Calculated properties

compound & space group & functional & result \\
\hline
CrSe$_{2}$ & P6$_{3}$/mmc & r2SCAN+rVV10 & cell volume (6 atoms) 113.9 Å³ \\
melilite-type Be$_{2}$Sm$_{2}$GeO$_{7}$ & - & r²SCAN & unit cell volume 273.1 Å³; number of atoms in the cell 24 \\
chalcopyrite LiInS2 & I-42d & r²SCAN & unit-cell volume (16 atoms) 365.3 Å³ \\
GeZnO2 & Pmma & rVV10 & unit-cell volume 125.4 Å³; number of atoms in the cell 8; volume per atom 15.67 Å³ \\